DFT results

We ran DFT (r2SCAN) on LaAgTa2O7 [No. 119] and found that its number of 5d electrons per tantalum atom in filled states is 2.3, its VBM-referenced center of mass of the occupied Ta 5d partial DOS is -4.73 eV, its number of 2p electrons per oxygen atom in filled states is 4.9 and its VBM-referenced center of mass of the occupied O 2p partial DOS is -3.36 eV. When C22H16N2O2 [No. 2] is calculated with r2SCAN+rVV10, the number of 2p electrons per nitrogen atom in filled states is 3.5 and the VBM-referenced center of mass of the occupied N 2p partial DOS is -6.81 eV. We ran r2SCAN+rVV10 on Rb3Pb2PaS6 [C2/m] and found that its number of 4p electrons per rubidium atom in filled states is 6.0, its VBM-referenced center of mass of the occupied Rb 4p partial DOS is -10.47 eV, its number of 6s electrons per lead atom in filled states is 1.9, its VBM-referenced center of mass of the occupied Pb 6s partial DOS is -6.33 eV, its number of 6p electrons per lead atom in filled states is 1.5 and its number of 6d electrons per protactinium atom in filled states is 2.7. When Ca2In5Sn5 [No. 2] is calculated with DFT (r2SCAN), the number of 5p electrons per tin atom in filled states is 2.7 and the occupied Sn 5p band center relative to the Fermi level is -2.70 eV. We ran DFT (r2SCAN) on Mg3Pt12Si [No. 123] and found that its number of 5d electrons per platinum atom in filled states is 9.0, its occupied Pt 5d band center relative to the Fermi level is -3.44 eV, its number of 3p electrons per silicon atom in filled states is 2.6 and its occupied Si 3p band center relative to the Fermi level is -5.59 eV. When C18H16N2S4 [No. 14] is calculated with r2SCAN+rVV10, the number of 3p electrons per sulfur atom in filled states is 3.9 and the VBM-referenced center of mass of the occupied S 3p partial DOS is -3.37 eV. When Sr3Zn2In [No. 65] is calculated with DFT (r2SCAN), the number of 3d electrons per zinc atom in filled states is 10, the occupied Zn 3d band center relative to the Fermi level is -7.19 eV, the number of 5s electrons per indium atom in filled states is 1.7, the occupied In 5s band center relative to the Fermi level is -5.11 eV, the number of 5p electrons per indium atom in filled states is 3.2 and the occupied In 5p band center relative to the Fermi level is -1.10 eV. We ran DFT (r2SCAN) on Ag3Zn2In2 [P-1] and found that its number of 5p electrons per indium atom in filled states is 2.8 and its occupied In 5p band center relative to the Fermi level is -3.32 eV. We ran r2SCAN+U on Cs4Ni3F10 [No. 64] and found that its number of 5p electrons per cesium atom in filled states is 6.0, its VBM-referenced center of mass of the occupied Cs 5p partial DOS is -5.65 eV, its number of 3d electrons per nickel atom in filled states is 8.2, its VBM-referenced center of mass of the occupied Ni 3d partial DOS is -1.69 eV, its number of 2p electrons per fluorine atom in filled states is 5.8 and its VBM-referenced center of mass of the occupied F 2p partial DOS is -2.40 eV. When potassium hexafluorobismuthate [No. 206] is calculated with DFT (r2SCAN), the number of 3p electrons per potassium atom in filled states is 6.0, the VBM-referenced center of mass of the occupied K 3p partial DOS is -8.39 eV, the number of 6s electrons per bismuth atom in filled states is 0.9, the VBM-referenced center of mass of the occupied Bi 6s partial DOS is -7.21 eV, the number of 6p electrons per bismuth atom in filled states is 0.8 and the VBM-referenced center of mass of the occupied Bi 6p partial DOS is -2.85 eV. When CaPt2Al3 [No. 191] is calculated with DFT (r2SCAN), the number of 5d electrons per platinum atom in filled states is 9.1, the occupied Pt 5d band center relative to the Fermi level is -4.03 eV, the number of 3p electrons per aluminum atom in filled states is 2.4 and the occupied Al 3p band center relative to the Fermi level is -3.71 eV. When MnNiAs [Pnma] is calculated with DFT (r2SCAN), the number of 4p electrons per arsenic atom in filled states is 4.1 and the occupied As 4p band center relative to the Fermi level is -5.08 eV. When MnNb4O12 [No. 1] is calculated with r2SCAN+U, the number of 3d electrons per manganese atom in filled states is 4.8, the VBM-referenced center of mass of the occupied Mn 3d partial DOS is -3.91 eV, the number of 4d electrons per niobium atom in filled states is 2.5, the VBM-referenced center of mass of the occupied Nb 4d partial DOS is -3.65 eV, the number of 2p electrons per oxygen atom in filled states is 4.8 and the VBM-referenced center of mass of the occupied O 2p partial DOS is -2.47 eV. We ran DFT (r2SCAN) on MgHfCo4 [No. 216] and found that its number of 5d electrons per hafnium atom in filled states is 3.4, its occupied Hf 5d band center relative to the Fermi level is -2.70 eV, its number of 3d electrons per cobalt atom in filled states is 7.8 and its occupied Co 3d band center relative to the Fermi level is -2.65 eV. We ran DFT (r2SCAN) on Li15Si4 [No. 220] and found that its number of 3p electrons per silicon atom in filled states is 4.2 and its occupied Si 3p band center relative to the Fermi level is -1.18 eV. When LaCuP2 [No. 42] is calculated with DFT (r2SCAN), the number of 5d electrons per lanthanum atom in filled states is 2.1, the number of 4f electrons per lanthanum atom in filled states is 0.2, the occupied La 4f band center relative to the Fermi level is -1.90 eV, the number of 3d electrons per copper atom in filled states is 9.7, the occupied Cu 3d band center relative to the Fermi level is -3.15 eV and the number of 3p electrons per phosphorus atom in filled states is 3.7. When Ba2Ag4SnGe3 [P-4m2] is calculated with DFT (r2SCAN), the number of 5p electrons per barium atom in filled states is 6.0, the occupied Ba 5p band center relative to the Fermi level is -13.43 eV, the number of 4d electrons per silver atom in filled states is 9.8, the occupied Ag 4d band center relative to the Fermi level is -4.99 eV, the number of 5s electrons per tin atom in filled states is 1.6 and the occupied Sn 5s band center relative to the Fermi level is -7.10 eV. When TiNb3Mo [No. 8] is calculated with DFT (r2SCAN), the number of 3d electrons per titanium atom in filled states is 2.8, the occupied Ti 3d band center relative to the Fermi level is -1.42 eV, the number of 4d electrons per niobium atom in filled states is 4.3, the occupied Nb 4d band center relative to the Fermi level is -1.76 eV, the number of 4d electrons per molybdenum atom in filled states is 5.3 and the occupied Mo 4d band center relative to the Fermi level is -1.95 eV. When Mg2Fe3Sb [No. 166] is calculated with DFT (r2SCAN), the number of 3d electrons per iron atom in filled states is 6.9, the occupied Fe 3d band center relative to the Fermi level is -2.54 eV, the number of 5s electrons per antimony atom in filled states is 1.7, the occupied Sb 5s band center relative to the Fermi level is -10.86 eV, the number of 5p electrons per antimony atom in filled states is 4.1 and the occupied Sb 5p band center relative to the Fermi level is -4.69 eV. We ran DFT (r2SCAN) on TaNb3Ga2 [Cmmm] and found that its number of 4p electrons per gallium atom in filled states is 2.3 and its occupied Ga 4p band center relative to the Fermi level is -2.91 eV. We ran DFT (r2SCAN) on Sc3Zr5N8 [No. 166] and found that its number of 3d electrons per scandium atom in filled states is 1.5, its occupied Sc 3d band center relative to the Fermi level is -4.06 eV, its number of 4d electrons per zirconium atom in filled states is 2.4, its occupied Zr 4d band center relative to the Fermi level is -4.34 eV, its number of 2p electrons per nitrogen atom in filled states is 4.2 and its occupied N 2p band center relative to the Fermi level is -4.87 eV. We ran DFT (r2SCAN) on CaAgInF6 [P42nm] and found that its number of 2p electrons per fluorine atom in filled states is 5.7 and its VBM-referenced center of mass of the occupied F 2p partial DOS is -3.95 eV. When Ag2TiI6O18 [No. 148] is calculated with DFT (r2SCAN), the number of 2p electrons per oxygen atom in filled states is 4.9 and the VBM-referenced center of mass of the occupied O 2p partial DOS is -2.79 eV. When KNaV2O6 [No. 15] is calculated with DFT (r2SCAN), the number of 3p electrons per potassium atom in filled states is 6.0, the VBM-referenced center of mass of the occupied K 3p partial DOS is -10.63 eV, the number of 3d electrons per vanadium atom in filled states is 3.0, the VBM-referenced center of mass of the occupied V 3d partial DOS is -2.73 eV, the number of 2p electrons per oxygen atom in filled states is 4.8 and the VBM-referenced center of mass of the occupied O 2p partial DOS is -1.71 eV. When CuInSn4 [No. 15] is calculated with DFT (r2SCAN), the number of 3d electrons per copper atom in filled states is 9.7, the occupied Cu 3d band center relative to the Fermi level is -3.66 eV, the number of 5s electrons per indium atom in filled states is 1.3, the occupied In 5s band center relative to the Fermi level is -4.99 eV, the number of 5p electrons per indium atom in filled states is 1.8 and the occupied In 5p band center relative to the Fermi level is -3.93 eV. We ran DFT (r2SCAN) on SrCa2LaIn4 [No. 166] and found that its number of 5d electrons per lanthanum atom in filled states is 2.3, its occupied La 5d band center relative to the Fermi level is -2.05 eV, its number of 4f electrons per lanthanum atom in filled states is 0.1, its occupied La 4f band center relative to the Fermi level is -0.88 eV, its number of 5s electrons per indium atom in filled states is 1.5 and its occupied In 5s band center relative to the Fermi level is -5.34 eV. We ran DFT (r2SCAN) on Y6RuSn2 [No. 189] and found that its number of 4d electrons per yttrium atom in filled states is 2.0, its occupied Y 4d band center relative to the Fermi level is -1.55 eV, its number of 4d electrons per ruthenium atom in filled states is 7.5, its occupied Ru 4d band center relative to the Fermi level is -1.92 eV, its number of 5s electrons per tin atom in filled states is 1.3 and its occupied Sn 5s band center relative to the Fermi level is -7.42 eV. When Ba8InAl2 [No. 71] is calculated with DFT (r2SCAN), the number of 3p electrons per aluminum atom in filled states is 3.5 and the occupied Al 3p band center relative to the Fermi level is -0.77 eV. When Ba2Pd4SnBi3 [P-4m2] is calculated with r2SCAN+rVV10, the number of 5p electrons per barium atom in filled states is 6.0, the occupied Ba 5p band center relative to the Fermi level is -13.58 eV, the number of 4d electrons per palladium atom in filled states is 9.4, the occupied Pd 4d band center relative to the Fermi level is -3.00 eV, the number of 5s electrons per tin atom in filled states is 1.6 and the occupied Sn 5s band center relative to the Fermi level is -7.21 eV. When Y2TiS5 [No. 62] is calculated with DFT (r2SCAN), the number of 4d electrons per yttrium atom in filled states is 1.8, the number of 3d electrons per titanium atom in filled states is 2.6, the VBM-referenced center of mass of the occupied Ti 3d partial DOS is -2.72 eV, the number of 3p electrons per sulfur atom in filled states is 4.7 and the VBM-referenced center of mass of the occupied S 3p partial DOS is -2.83 eV. We ran r2SCAN+rVV10 on C3H5KN4O3S [P21/c] and found that its number of 2p electrons per nitrogen atom in filled states is 3.2, its VBM-referenced center of mass of the occupied N 2p partial DOS is -4.10 eV, its number of 1s electrons per hydrogen atom in filled states is 0.6, its VBM-referenced center of mass of the occupied H 1s partial DOS is -5.35 eV, its number of 3p electrons per sulfur atom in filled states is 1.4 and its VBM-referenced center of mass of the occupied S 3p partial DOS is -5.61 eV. We ran DFT (r2SCAN) on copper germanate [No. 14] and found that its number of 3d electrons per copper atom in filled states is 9.2, its VBM-referenced center of mass of the occupied Cu 3d partial DOS is -2.20 eV, its number of 4s electrons per germanium atom in filled states is 0.6, its VBM-referenced center of mass of the occupied Ge 4s partial DOS is -8.69 eV, its number of 4p electrons per germanium atom in filled states is 1.0 and its VBM-referenced center of mass of the occupied Ge 4p partial DOS is -5.69 eV.